Computed values

Formula & Space group & System & Functional & Result \\
\hline
SrZr4(AsO4)6 & R-3, #148 & As-site Mo (Mo_As) & HSE06 & charge-state transition level (+1/-1) referenced to the VBM 4.18 eV; charge-state transition level (+1/-1) under the CBM 2.23 eV \\
V5O6(11-4) slab & P-1, #2 & - & r²SCAN & γ_surf 1.33 J/m^2 \\
BiInS3 & P2_1/m, #11 & - & r2SCAN+rVV10 & highest lattice vibrational frequency 311 1/cm; mean vibrational frequency 168 1/cm; Debye temperature from the mean phonon frequency 322 K; largest phonon DOS gap 0 1/cm; zero-point energy correction 31.2 meV atom⁻¹; specific heat at constant volume at 298 K 0.278 J/g·K \\
Y2PtZn & P4/mmm, #123 & - & HSE06 & bulk modulus B 80 GPa \\
ordered MoTe0.5Se1.5 & P-6m2, #187 & at 600 K & r2SCAN+rVV10 & κ_L 13 W/m·K; lattice thermal conductivity κ_l in the absence of isotopic disorder 14 W/m·K; lattice thermal conductivity at a grain size of 100 nm 7.9 W/m·K; lattice thermal diffusivity α_L 7.0 mm²/s; constant-volume volumetric heat capacity ρc_v 1.86 MJ/(m³ K); anharmonic phonon line width in % of frequency (heat-capacity-weighted average) 0.78 \\
Cd2PbS2Te & P3m1, #156 & - & HSE06 & heat of formation -0.55 eV per atom \\
Hf2ZrRh & P4/mmm & - & r²SCAN & rigidity modulus 54.3 GPa; Young's modulus (Y) 143 GPa; ν 0.32; ρ 11.6 g cm⁻³; inverse volume compressibility 129 GPa; elastic anisotropy index Aᵁ 0.24 \\
SrIn6Sn5 & Immm, #71 & - & r²SCAN & main component V_zz of the EFG tensor at Sr 0.67 ×10²¹ V/m²; strontium electric field gradient (EFG) asymmetry parameter 0.50; abs(C_Q) for Sr 4.92 MHz; max. NQR freq. (Sr) 0.804 MHz \\